{"compound": "BaIrO3", "space_group": "P63mc, #186", "method": "r²SCAN", "cell volume V (10 atoms) [Å³]": 147.3}
{"compound": "AgAlS2", "space_group": "Amm2", "method": "PBEsol", "unit cell volume (Z = 8) [Å³]": 668.4, "volume per atom [Å³]": 20.89}
{"compound": "TaGa2", "space_group": "P6/mmm, #191", "method": "PBEsol", "unit cell volume [Å³]": 47.08, "number of atoms in the cell": 3}
{"compound": "AgTlO2", "space_group": "C2/m, #12", "method": "mBEEF", "unit cell volume [Å³]": 132.7, "number of atoms in the cell": 8}
{"compound": "NaIn2WF8", "space_group": "C2/m, #12", "method": "r²SCAN+U", "unit cell volume [Å³]": 378.2, "number of atoms in the cell": 24, "volume per atom [Å³]": 15.76}
{"compound": "HgIn4Sb4S", "space_group": "R3m, #160", "method": "PET-OMat-S (machine-learned potential)", "volume of the conventional unit cell (hexagonal axes, 30 atoms) [Å³]": 1047}
{"compound": "K2Tl3InCl6", "space_group": "C2", "method": "HSE06", "volume of the unit cell (24 atoms) [Å³]": 806.0, "volume per atom [Å³]": 33.58}
{"compound": "Mg2ZrHfN4", "space_group": "P2/m", "method": "r²SCAN", "unit cell volume [Å³]": 90.25, "number of formula units Z": 1}